formula & symmetry & system & functional & remark & result & experiment \\
\hline
Na$_2$HPO$_3$ & P2$_1$/c & - & r2SCAN meta-GGA & - & volume 11.9 Å³/atom & - \\
orthorhombic ScSi(010)/cubic InSb(110) interface & - & - & r2SCAN+rVV10 & this method failed a lab check: work of separation & work of separation 1.10 J/m² & - \\
YVO$_4$ & I4$_1$/amd & -2% biaxial strain in the (100) plane & HSE06 hybrid DFT & - & computed band gap 4.64 eV & unstrained YVO4 (I41/amd): band gap = 3.7 eV (phosphor host, Eu activated) \\
KFeTiS$_3$ & Cmcm & - & r2SCAN shifted to the HSE06 gap & - & refractive index at 589 nm (along a) 2.16; refractive index at 589 nm (along b) 2.53; refractive index at 589 nm (along c) 1.19 & - \\